Calculated properties

At the DFT (r2SCAN) level, rhombohedral Li₇W₄N₈ (R3̄m, No. 166) shows a unit cell volume (hexagonal axes) of 507.9 Å³ and a number of formula units Z of 3.